Computed values

EV93 run on Cd₂HgS₂Se (R3m, no. 160) finished: hole mass (harmonic mean over directions) = 0.249 m_e
r2SCAN meta-GGA run on Y2MgCu2 (Cmmm) finished: nearest neighbours (Cu–Cu) = 2.53 Å, nearest neighbours (Mg–Cu) = 2.87 Å, nearest neighbours (Y–Cu) = 2.93 Å
HSE06 hybrid DFT run on stannite-type ZnCu₂GeS₄, germanium 3d5/2 core state finished: binding energy from the valence band top = 30.17 eV
r2SCAN+U run on AlNiO₂ (P2₁/m, no. 11) finished: largest atomic moment = 0.96 μB, magnetisation = 0.00 T, lead of parallel spins over the best other order = -26 meV per magnetic atom
r2SCAN+SOC run on TiNi7 (P-6m2) finished: orbital moments (spins along c, Ti) = -0.005 μB, orbital moments (spins along a, Ti) = -0.006 μB
r2SCAN meta-GGA run on Mn₂N (C2/m, no. 12) finished: elastic constant (C46) = -4.4 GPa
PET-OMat-S (machine-learned potential) run on Pd2CuSn (Pmmm), at 4 GPa finished: enthalpy relative to the P4/mmm structure = 21.42 meV/atom
r2SCAN+rVV10 run on AcTe₂ (P4/nmm, no. 129) finished: formation energy = -1.68 eV per atom
DFT-LDA run on Cd₃SeTe₂ (Cm, no. 8), Bi_Te (site 3 of 4), 1 in 12 (remark: doubtful: it includes the strain energy of another functional's geometry) finished: substitution energy = 1.82 eV
r2SCAN meta-GGA run on Ag₂Sb₂S₅ (P1̄, no. 2) finished: bulk modulus = 28 GPa
HSE06 hybrid DFT run on Cu2HgGeTe3S (Cm) finished: theoretical band gap = 0.36 eV
r2SCAN+U shifted to the HSE06 gap run on BaV3O8 (P21/m) finished: onset of direct absorption at 1 per μm = 3.07 eV, theoretical onset above band gap = 0.02 eV, onset of direct absorption at 10 per μm = 3.30 eV, direct absorption at 589 nm = 0.00 per μm, efficiency of an ideal solar cell 0.5 μm thick by direct absorption = 3.7 %